Simulation summary

Within r²SCAN+D4, averaged at 300 K, GeHfTe<sub>4</sub> (Cmc2<sub>1</sub>, no. 36) is found to have a direction-averaged hole mass of 0.47 m0.

Within r²SCAN, averaged at 300 K, AlBeN<sub>3</sub>W (P3m1, no. 156) is found to have a direction-averaged hole mass of 0.57 m0.

Within r²SCAN+rVV10, averaged at 300 K, Cr<sub>2</sub>CsNS<sub>2</sub> (Pmm2, no. 25) is found to have a direction-averaged hole mass of 4.80 m0.

Within a calculation of effective masses (r²SCAN on HSE06's structure, without spin-orbit coupling), InLiMgO<sub>6</sub>Te (R3, no. 146) is found to have a direction-averaged hole mass of 6.86 m0, a m*<sub>DOS</sub>,e of 0.39 m0, an electron effective mass in the lightest direction of 0.36 m0, an electron effective mass in the heaviest direction of 0.42 m0, a vertical energy gap from the conduction band edge to the next band up of 4.51 eV and a DOS effective mass m<sub>d</sub>* for holes of 16.77 m0.

Within a calculation of effective masses (r²SCAN on HSE06's structure, without spin-orbit coupling), AgAs<sub>2</sub>Li<sub>5</sub> (P-4m2, no. 115) is found to have a direction-averaged hole mass of 0.33 m0, a m*<sub>DOS</sub>,e of 0.49 m0, an electron effective mass in the lightest direction of 0.25 m0, an electron effective mass in the heaviest direction of 0.39 m0, a vertical energy gap from the conduction band edge to the next band up of 0.38 eV and a DOS effective mass m<sub>d</sub>* for holes of 0.82 m0.

NaOSbSr<sub>2</sub> (Pmma, no. 51) was studied in r²SCAN, averaged at 300 K, where its direction-averaged hole mass equals 0.45 m0.

Bi<sub>5</sub>Cl<sub>3</sub>O<sub>4</sub>S<sub>2</sub> (I4mm, no. 107) was studied in r²SCAN+rVV10, averaged at 300 K, where its direction-averaged hole mass equals 0.16 m0.

Within r²SCAN, averaged at 300 K, Cr<sub>3</sub>InSe<sub>6</sub> (R-3, no. 148) is found to have a direction-averaged hole mass of 0.67 m0.

Within r²SCAN, averaged at 300 K, Se<sub>4</sub>SiSn<sub>2</sub> (Pc, no. 7) is found to have a direction-averaged hole mass of 0.33 m0.

SrSn2Se3 (P-3m1) was studied in r²SCAN+rVV10, averaged at 300 K, where its direction-averaged hole mass equals 0.24 m0.

Within r²SCAN, averaged at 300 K, AgNaO (I4/mmm, no. 139) is found to have a direction-averaged hole mass of 4.63 m0.

P<sub>2</sub>S<sub>6</sub>Sn (R3, no. 146) was studied in a calculation of effective masses (r²SCAN on HSE06's structure, without spin-orbit coupling), where its direction-averaged hole mass equals 1.47 m0, its m*<sub>DOS</sub>,e equals 0.66 m0, its electron effective mass in the lightest direction equals 0.57 m0, its electron effective mass in the heaviest direction equals 1.15 m0, its vertical energy gap from the conduction band edge to the next band up equals 2.37 eV and its DOS effective mass m<sub>d</sub>* for holes equals 5.18 m0.

Within r²SCAN, averaged at 300 K, CaPbSr (Pnma, no. 62) is found to have a direction-averaged hole mass of 0.43 m0.

Within r²SCAN+rVV10, averaged at 300 K, GeTe (Pnma, no. 62) is found to have a direction-averaged hole mass of 0.27 m0. Measurements on GeTe (R3m) find a hole mass of 0.3 m_e (2e+20 carriers per cm³, density-of-states).

In<sub>5</sub>S<sub>8</sub>Tl (Cm, no. 8) was studied in r²SCAN, averaged at 300 K, where its direction-averaged hole mass equals 1.70 m0.

InLaO<sub>3</sub> (R3c, no. 161) was studied in a calculation of effective masses (r²SCAN on HSE06's structure, without spin-orbit coupling), where its direction-averaged hole mass equals 3.31 m0, its m*<sub>DOS</sub>,e equals 0.48 m0, its electron effective mass in the lightest direction equals 0.39 m0, its electron effective mass in the heaviest direction equals 0.55 m0, its vertical energy gap from the conduction band edge to the next band up equals 1.43 eV and its DOS effective mass m<sub>d</sub>* for holes equals 11.82 m0.

Ge<sub>2</sub>HBr·2H<sub>2</sub>O (Cm, no. 8) was studied in r²SCAN+rVV10, averaged at 300 K, where its direction-averaged hole mass equals 0.56 m0.

Within r²SCAN+rVV10, averaged at 300 K, BiTe2Br4 (P-1) is found to have a direction-averaged hole mass of 4.12 m0.

Within a calculation of effective masses (r²SCAN on HSE06's structure, without spin-orbit coupling), AgAsO<sub>4</sub>Sr (Cmcm, no. 63) is found to have a direction-averaged hole mass of 1.74 m0, a m*<sub>DOS</sub>,e of 0.39 m0, an electron effective mass in the lightest direction of 0.30 m0, an electron effective mass in the heaviest direction of 0.49 m0, a vertical energy gap from the conduction band edge to the next band up of 2.54 eV and a DOS effective mass m<sub>d</sub>* for holes of 4.06 m0.

Within r²SCAN+rVV10, averaged at 300 K, CuHfS<sub>5</sub>Ta (P2<sub>1</sub>/m, no. 11) is found to have a direction-averaged hole mass of 1.14 m0.

InTe (R-3m) was studied in r²SCAN, averaged at 300 K, where its direction-averaged hole mass equals 0.29 m0. In the lab, InTe (tetragonal, I4/mcm) shows a hole mass of 0.26 m_e.

Within r²SCAN, averaged at 300 K, CaSnSr (Pnma, no. 62) is found to have a direction-averaged hole mass of 0.57 m0.

Within r²SCAN, averaged at 300 K, Ga<sub>5</sub>O<sub>12</sub>Sc<sub>3</sub> (Pc, no. 7) is found to have a direction-averaged hole mass of 7.31 m0.

Within a calculation of effective masses (r²SCAN on HSE06's structure, without spin-orbit coupling), HgPtS<sub>2</sub> (P2<sub>1</sub>/c, no. 14) is found to have a direction-averaged hole mass of 1.27 m0, a m*<sub>DOS</sub>,e of 1.58 m0, an electron effective mass in the lightest direction of 0.27 m0, an electron effective mass in the heaviest direction of 1.43 m0, a vertical energy gap from the conduction band edge to the next band up of 1.14 eV and a DOS effective mass m<sub>d</sub>* for holes of 3.06 m0.